AcHgO6I (P312) by AM05 → average high-frequency dielectric constant 4.098, directionally averaged long-wavelength refractive index 2.024, birefringence n∥ − n⊥ relative to the optic axis -0.157
monoclinic HgGa₂Se₂ (C2/m, monoclinic) by r2SCAN → average high-frequency dielectric constant 6.860, directionally averaged long-wavelength refractive index 2.619
tetragonal TlInSeCl₆ (I4̄, tetragonal) by r2SCAN → average high-frequency dielectric constant 4.513, directionally averaged long-wavelength refractive index 2.124
tetragonal AcSeBr (P4/nmm, tetragonal) by PBEsol → average high-frequency dielectric constant 5.420, directionally averaged long-wavelength refractive index 2.328, birefringence n∥ − n⊥ relative to the optic axis -0.136
monoclinic Ga₄SeS₃Te₂ (Cm, monoclinic) by PBEsol → average high-frequency dielectric constant 6.988, directionally averaged long-wavelength refractive index 2.643
monoclinic CuAg₂C₃N₃Se₃ (Cm, monoclinic) by BLYP+U+D3(BJ) → average high-frequency dielectric constant 3.900, directionally averaged long-wavelength refractive index 1.975
In2Sc3BN6 (Pm) by PBEsol (remark: doubtful) → average high-frequency dielectric constant 8.888, directionally averaged long-wavelength refractive index 2.981
orthorhombic Cs₂Ag₂SiC₃ (Pmm2, orthorhombic) by r2SCAN → average high-frequency dielectric constant 3.779, directionally averaged long-wavelength refractive index 1.944
triclinic Bi₃SbO₈ (P1̄, triclinic) by r2SCAN+D3(BJ)-ATM → average high-frequency dielectric constant 5.638, directionally averaged long-wavelength refractive index 2.374
Cs2H2SSe (Pm), on the lattice of Rb2H2SSe by PBEsol → average high-frequency dielectric constant 3.427, directionally averaged long-wavelength refractive index 1.851
BiGaO2S (P4mm) by LDA → average high-frequency dielectric constant 7.170, directionally averaged long-wavelength refractive index 2.678, birefringence n∥ − n⊥ relative to the optic axis -0.287, lowest optical-branch frequency at the BZ center (negative for an imaginary mode) 108.4 cm-1
triclinic In₂LuAlSe₅S (P1, triclinic) by PBEsol (remark: doubtful) → average high-frequency dielectric constant 10.42, directionally averaged long-wavelength refractive index 3.228
monoclinic RbCs₂K₂F₅ (C2/m, monoclinic) by PBEsol → average high-frequency dielectric constant 2.242, directionally averaged long-wavelength refractive index 1.498
cubic Cs₂NaAlH₆ (Fm3̄m, cubic) by PBEsol → average high-frequency dielectric constant 3.895, directionally averaged long-wavelength refractive index 1.974, birefringence n∥ − n⊥ relative to the optic axis 0.000